Simulation summary

F6Hg3S2Si (space group P-3m1, No. 164)
functional: vdW-DF-cx
unit cell volume: 214.8 Å³
number of atoms in the cell: 12

RbSe3SiTl (space group P1, No. 1)
functional: DFT (r2SCAN)
unit cell volume: 385.2 Å³
number of atoms in the cell: 12

CsRbTe (space group P4/nmm, No. 129)
functional: DFT (r2SCAN)
unit cell volume (6 atoms): 335.5 Å³
volume per atom: 55.92 Å³

CeNi6In3 (space group P6/mmm)
functional: DFT-PBE
unit cell volume (10 atoms): 161.1 Å³

TiCo2Ni (space group P4/mmm)
functional: DFT (r2SCAN)
unit cell volume: 46.24 Å³
number of atoms in the cell: 4

PdV3Zn8 (space group P4/mmm, No. 123)
functional: DFT-PBE
remark: not the ground state; doubtful
unit cell volume (12 atoms): 171.3 Å³
volume per atom: 14.27 Å³

Ca4Ge4In3 (space group C2/m, No. 12)
functional: r²SCAN+rVV10
unit cell volume (22 atoms): 528.4 Å³

Mo3S8W (space group P-6m2, No. 187)
functional: rev-vdW-DF2
unit cell volume: 214.3 Å³
number of formula units Z: 1

FeO6Sc3 (space group Ia-3, No. 206)
functional: r²SCAN+U
unit cell volume (Z = 8): 924.0 Å³

Cs2NbO6Ta (space group P4/mmm, No. 123)
functional: DFT-PBE
unit cell volume (10 atoms): 141.9 Å³
volume per atom: 14.19 Å³

In2NbTa5 (space group I4/mmm, No. 139)
functional: optB88-vdW
unit cell volume: 305.7 Å³
number of formula units Z: 2

ordered Sn0.5Ge0.5C2 (space group P3m1, No. 156)
functional: PET-OMAD-S (machine-learned potential)
unit cell volume: 130.5 Å³
number of atoms in the cell: 12

potassium palladium(II) chloride (space group P4/mmm, No. 123)
functional: DFT-PBEsol
unit cell volume (7 atoms): 199.9 Å³

Co5FeTe6 (space group R-3, No. 148)
functional: DFT-PBEsol
unit cell volume (hexagonal axes, Z = 3): 600.0 Å³
volume per atom: 16.67 Å³

As4Ca2HfY (space group P2/m, No. 10)
functional: DFT (r2SCAN)
unit cell volume (8 atoms): 193.6 Å³

KCN (space group R3m)
functional: hybrid DFT (HSE06)
unit cell volume (hexagonal axes): 180.6 Å³
number of formula units Z: 3

PtSi3Y2 (space group P6/mmm, No. 191)
functional: DFT (r2SCAN)
unit cell volume: 234.0 Å³
number of formula units Z: 2

CdFe16Ge7O32 (space group Cm)
functional: r²SCAN+U
unit cell volume (112 atoms): 1213 Å³

Ge4Mn12N3 (space group P4/m, No. 83)
functional: DFT (r2SCAN)
unit cell volume: 251.4 Å³
number of atoms in the cell: 19
volume per atom: 13.23 Å³

Rb (space group Im-3m)
functional: PBE+SOC
unit cell volume (2 atoms): 147.8 Å³
volume per atom: 73.92 Å³

Co5CuIn6 (space group Cmmm, No. 65)
functional: hybrid DFT (HSE06)
remark: doubtful
unit cell volume: 392.8 Å³
number of formula units Z: 2

Mn4Co8Si2AsP (space group P4/mmm)
functional: DFT (r2SCAN)
unit cell volume (16 atoms): 177.4 Å³

half-Heusler yttrium platinum antimonide
functional: PET-OMAD-S (machine-learned potential)
unit cell volume: 278.8 Å³
number of atoms in the cell: 12
volume per atom: 23.24 Å³

BaFe2Se4 (space group I4/m, No. 87)
functional: DFT-PBEsol
remark: not the ground state; doubtful
unit cell volume: 308.9 Å³
number of atoms in the cell: 14

AsNa6O12Rb3Sb2 (space group I222, No. 23)
functional: DFT (r2SCAN)
unit cell volume: 792.7 Å³
number of atoms in the cell: 48

AsCdFr (space group P-6m2, No. 187)
functional: PET-MAD-S 1.6 (machine-learned potential)
unit cell volume: 109.0 Å³
number of formula units Z: 1

cubic strontium titanium oxide (space group Pm-3m, No. 221)
functional: SevenNet-l3i5 (machine-learned potential)
unit cell volume (Z = 1): 61.34 Å³
volume per atom: 12.27 Å³

Al2B5N4P3 (space group Imm2, No. 44)
functional: PET-OMAD-S (machine-learned potential)
unit cell volume: 267.5 Å³
number of formula units Z: 2

PbHfS3 (space group Pnma)
functional: r²SCAN+rVV10
unit cell volume (Z = 4): 469.8 Å³

Mn2GeO4 (space group Imma)
functional: r²SCAN+U
unit cell volume: 641.2 Å³
number of atoms in the cell: 56

Cd4MgSe2Te3 (space group I-4m2, No. 119)
functional: DFT-PBEsol
unit cell volume: 624.4 Å³
number of atoms in the cell: 20
volume per atom: 31.22 Å³

Sc5PdGe4 (space group P4/mmm)
functional: PET-OMAD-S (machine-learned potential)
unit cell volume (10 atoms): 179.4 Å³
volume per atom: 17.94 Å³